FeVI [P-3m1, trigonal]
functional: r²SCAN+rVV10
unit-cell volume (Z = 2): 131.9 Å³